Simulation summary

At the DFT (r2SCAN) level, Cs3Y2ScSe3S3 in Cm shows a shear modulus of 26 GPa and an E of 64 GPa.